Simulation summary

NiWO4 [P2/c], Se substituting for O (next to 1 Ni and 2 W), 1 in 16 by r2SCAN meta-GGA (remark: not the ground state) → substitution energy 5.00 eV
monoclinic AlCoFe₃ [Cm] by r2SCAN meta-GGA → volume 11.9 Å³/atom
tetragonal B₄DyRu₄ [I4₁/acd] by DFT (PBEsol) → plasma energy 2.3 eV, root mean square Fermi speed 0.16 ×10⁶ m/s, states of both spins at Fermi level 0.87 per eV per atom, electron phonon coupling lambda 0.72, transport electron phonon coupling 0.74, phonon energy below which half of the transport coupling lies 22 meV
GaTeCl [Pnnm], interstitial Te, in the growth that favours it most by r2SCAN+rVV10 with HSE06 band edges (remark: further charges may be stable) → formation energy with Fermi level in mid gap 1.80 eV
rhombohedral GeSiSr₄ [R3̄m] by r2SCAN + spin-orbit coupling → valence spin splitting 0.00 meV, valence spin splitting coefficient α 0.00 eV Å, conduction spin splitting 0.00 meV, conduction spin splitting coefficient α 0.00 eV Å
orthorhombic Fr₂PdSe₂ [Immm] by HSE06 hybrid DFT → theoretical widest gap near the Fermi level 1.781 eV, theoretical gap between filled and empty levels 1.781 eV
orthorhombic GeMg₂Rh₂ [Immm] by r2SCAN meta-GGA → mean Bader basin volume (Mg) 6.2 Å³, mean Bader basin volume (Rh) 26.7 Å³, mean Bader basin volume (Ge) 18.2 Å³
monoclinic Ba₅Pt₃Sr [P2/m] by r2SCAN meta-GGA → theoretical band gap 0.00 eV
trigonal CaCu₂Ge₂Y [P3̄m1] by r2SCAN meta-GGA → unscreened plasma energy of free electrons 3.59 eV, least unscreened plasma energy over polarisations 1.49 eV, lowest plasmon 2.91 eV, width of clear window above plasmon 0.00 eV, plasmonic quality −ε1/ε2 at 633 nm 0.47, sunlight absorbed by an opaque piece 43 %
monoclinic S₃SnTi [P2₁/m] by HSE06 hybrid DFT → theoretical band gap with spin-orbit coupling 0.00 eV
P2/c InNbO4(110) on Fm-3m CsF(110) by r2SCAN+rVV10 → work of separation 0.69 J/m², shortest distance across 2.07 Å, interface dipole 2.32 eV
SrHg2F8 [I422] by r2SCAN meta-GGA → mean Bader basin volume (Sr) 16.6 Å³, mean Bader basin volume (Hg) 16.5 Å³, mean Bader basin volume (F) 15.7 Å³
Fr2AgInI6 [Fm-3m] by r2SCAN+rVV10 → formation energy -1.02 eV/atom
orthorhombic CoMn₂Sn [Imm2], T = 300 K by r2SCAN meta-GGA (remark: metallic, and in good metals electrons carry most of the heat; the lattice part leaves out scattering by electrons, so may be too high) → lattice thermal conductivity (a) 4.1 W/(m K), lattice thermal conductivity (b) 4.4 W/(m K), lattice thermal conductivity (c) 3.4 W/(m K)
rhombohedral potassium trichloride [R3̄m] by HSE06 hybrid DFT → theoretical smallest direct gap 4.239 eV
orthorhombic IrRu₂W [Amm2] by r2SCAN meta-GGA → resistivity times mean free path along worst axis 12.1 ×10⁻¹⁶ Ω m²